We ran G₀W₀@r2SCAN+U on Ti2VO4 in Fdd2 (start: r²SCAN+U) and found that its splitting of the conduction edge between the spins by G0W0 from r2SCAN+U is 0.50 eV and its splitting of the valence edge between the spins by G0W0 from r2SCAN+U is 0.08 eV.